Calculations on ScSb$_{3}$Se$_{6}$ [P2$_{1}$/c, monoclinic] with r2SCAN+rVV10 yield a total magnetic moment of 0.00 μB per formula unit.
Calculations on PdBi$_{5}$Ag$_{18}$Se$_{18}$ [P1, triclinic] with r2SCAN+rVV10 yield a total spin moment of 0.00 μB per formula unit.